Calculated properties

Ru3Rh2Pt [#12]
functional: r²SCAN
spectral reflectance R(λ) at 450 nm: 76 %
spectral reflectance R(λ) at 550 nm: 79 %
spectral reflectance R(λ) at 633 nm: 80 %
spectral reflectance R(λ) at 650 nm: 80 %